[r²SCAN+U] Ba12V4O19 (space group C2/m): net magnetization = 0.17 Bohr magnetons per atom
[r²SCAN+D4] La2PtBiSb (space group P3m1, no. 156): net magnetization = 0.00 Bohr magnetons per atom
[DFT-r2SCAN] CrPd4Ag (space group Pmmm, no. 47): net magnetization = 0.00 Bohr magnetons per atom
[vdW-DF3-opt2] orthorhombic Fe7C3 (space group Pnma, no. 62): net magnetization = 1.15 Bohr magnetons per atom
[DFT-r2SCAN] Zn3GaN3 (space group R3m, no. 160): net magnetization = 0.00 Bohr magnetons per atom
[DFT-r2SCAN] Rh2CrIn (space group Fm-3m, no. 225): net magnetization = 0.00 Bohr magnetons per atom
[DFT-r2SCAN] MnRh6In5 (space group Cmmm, no. 65): net magnetization = 0.40 Bohr magnetons per atom
[r²SCAN+rVV10] RbKAgSeCl (space group P4/nmm, no. 129): net magnetization = 0.00 Bohr magnetons per atom
[r²SCAN+rVV10] Rb2LiYbCl6 (space group Fm-3m): net magnetization = 0.00 Bohr magnetons per atom
[DFT-HSE06] Zr2N2Se (space group P-3m1): net magnetization = 0.00 Bohr magnetons per atom
[DFT-r2SCAN] Fe4Pd5 (space group I4/mmm, no. 139): net magnetization = 1.60 Bohr magnetons per atom
[DFT-r2SCAN] Sc8B8N3Br (space group P3m1, no. 156): net magnetization = 0.00 Bohr magnetons per atom
[DFT-PBEsol] Zn6MnO8 (space group Fm-3m, no. 225): net magnetization = 0.20 Bohr magnetons per atom
[DFT-r2SCAN] La4InSi (space group P21/m): net magnetization = 0.07 Bohr magnetons per atom
[DFT-r2SCAN] YNiIrSi2 (space group I-4m2, no. 119): net magnetization = 0.00 Bohr magnetons per atom
[TM] NbCo2Ir (space group Fm-3m, no. 225): net magnetization = 0.84 Bohr magnetons per atom